Simulation summary

Within r2SCAN, BaIrB (space group Cmce) is found to have a conventional cell volume of 517.4 Å³, a number of atoms in the cell of 24 and a volume per atom of 21.56 Å³.

Ga2SeS (space group P-3m1) was studied in r2SCAN+D4, where its conventional cell volume equals 185.0 Å³ and its number of atoms in the cell equals 8.

Within r2SCAN+D3(BJ)-ATM, LiZnSO4F (space group C2/c) is found to have a conventional cell volume of 347.2 Å³, a number of formula units Z of 4 and a volume per atom of 10.85 Å³.

Within PBE, LaCoIn3Ga (space group Cmcm) is found to have a conventional cell volume (24 atoms) of 539.5 Å³.

NaH3Se2O6 (space group P21/c) was studied in AM05, where its conventional cell volume equals 306.0 Å³ and its number of formula units Z equals 2.

Within r2SCAN+rVV10, CoAu2Mo2Te5 (space group P21/m) is found to have a conventional cell volume of 1840 Å³ and a number of formula units Z of 8.

Li2BaMg2Si2 (space group R-3m) was studied in HSE06, where its conventional cell volume (hexagonal axes, 21 atoms) equals 469.8 Å³.

Within r2SCAN, SiO2 (space group Ima2) is found to have a conventional cell volume of 429.0 Å³ and a number of atoms in the cell of 24.

Within revPBE, Nb4AlC3 MAX phase is found to have a conventional cell volume of 210.7 Å³ and a number of formula units Z of 2.

ScZr3Os4 (space group Im-3m) was studied in PBEsol, where its conventional cell volume equals 269.6 Å³ and its number of atoms in the cell equals 16.

Within RPBE, CaFe4Sb12 (space group Im-3) is found to have a conventional cell volume of 798.0 Å³ and a number of formula units Z of 2.

Hf2GaC (space group R3m) was studied in LDA, where its conventional cell volume (hexagonal axes, 12 atoms) equals 186.7 Å³.